{"formula": "yttrium silver carbide Y₂AgC", "sg": "P2₁/m, monoclinic", "xc": "r2SCAN", "net magnetization [T]": 0.10, "spin polarisation at the Fermi level [%]": 61}
{"formula": "C₁₂H₁₄Cl₂N₄Pd₂", "sg": "P2₁/c, monoclinic", "xc": "r2SCAN+rVV10", "m_h at 5° to the (100) plane normal [m₀]": 2.6, "hole effective mass at 5° from the c axis [m₀]": 10}
{"formula": "Li3GaSiO5", "sg": "Pna21", "xc": "r2SCAN", "ΔH_f [eV per atom]": -2.5}
{"formula": "Y4GeS3", "sg": "R-3m", "xc": "r2SCAN", "N(E_F) [per eV per atom]": 0.26}
{"formula": "FeAu₈ intermetallic", "sg": "I4/mmm, tetragonal", "xc": "PBEsol+DMFT", "largest long-lived d-shell local moment in the paramagnetic state [Bohr magnetons]": 2.766, "maximum equal-time d-shell moment [Bohr magnetons]": 2.847}
{"formula": "C₂H₁₀N₂O₆P₂Zn₂", "sg": "P2₁/c, monoclinic", "case": "v_H, on the 4e position, fractional coordinates 0.14, 0.58, 0.93", "xc": "r2SCAN+rVV10 with HSE06 band edges", "remark": "further charges may be stable", "ZPL position for electron capture by a center of charge +1 [eV]": 4.30, "Franck–Condon shift for electron capture at charge +1 [eV]": 2.24, "average vibrational quantum for electron capture by a centre of charge +1 [meV]": 100, "lower bound on the electron–phonon coupling strength (Huang–Rhys S) for electron capture at defect charge +1": 22.4, "classical ΔE_b for nonradiative electron capture at charge +1 [eV]": 0.47, "PL band maximum ħω_max for radiative capture of a CBM electron in charge state +1 [eV]": 2.06}
{"formula": "C₁₀H₁₀N₂O", "sg": "P-1, triclinic", "xc": "r2SCAN+rVV10", "average atomic basin volume of carbon from Bader analysis [Å^3]": 9.4, "average atomic basin volume of hydrogen from Bader analysis [Å^3]": 5.7, "average atomic basin volume of oxygen from Bader analysis [Å^3]": 17.8, "average atomic basin volume of nitrogen from Bader analysis [Å^3]": 13.6}
{"formula": "BaRu₂Ga₃ intermetallic", "sg": "Cmcm, orthorhombic", "xc": "r2SCAN", "volume [Å3/atom]": 20}
{"formula": "AgZnPS₄", "sg": "Pna2₁, orthorhombic", "case": "(100) face, outermost layer 2 S, subsurface Zn, from the bulk band edges", "xc": "r2SCAN", "surface ionization potential (IP) [eV]": 6.2}
{"formula": "Tc3Pt", "sg": "P63/mmc", "xc": "the RPA on formation and cohesion (on r2SCAN's orbitals)", "E_coh (RPA) [eV per atom]": 6.93, "ΔE_f^RPA [eV per atom]": -0.334}
{"formula": "MnCu14Al", "sg": "Amm2", "xc": "r2SCAN", "average atomic basin volume of manganese from Bader analysis [Å^3]": 11.7, "average atomic basin volume of copper from Bader analysis [Å^3]": 12.1, "average atomic basin volume of aluminum from Bader analysis [Å^3]": 7.7}
{"formula": "Y₂C₂Te", "sg": "C2/c, monoclinic", "xc": "r2SCAN", "elastic modulus c46 [GPa]": -21.5}